monoclinic BiCrSe3 in P21/m, monoclinic was studied in r2SCAN+rVV10, where its in-plane mh* equals 0.71 m_0, its hole density-of-states effective mass equals 1.1 m_0, its NV (300 K) equals 2.9e+19 cm^-3, its splitting between the top valence band and the next same-spin band equals 0.68 eV and its E_VBM − E_VBM(opposite spin) equals 0.01 eV.